Computed values

r2SCAN+rVV10 gives orthorhombic Ba3SiAs4 (Pnma) a volume of the conventional unit cell of 946.6 Å³ and a number of formula units Z of 4. r²SCAN gives monoclinic BiSc4SbS2 (C2/c) a unit cell volume of 711.9 Å³ and a number of formula units Z of 4. r²SCAN predicts that hexagonal Os6Ru45W4Ca (P-6m2) has a volume of the unit cell (56 atoms) of 775.0 Å³. PBEsol gives orthorhombic RbCsO2 (Imm2) a volume of the unit cell of 189.1 Å³, a number of formula units Z of 2 and a volume per atom of 23.64 Å³.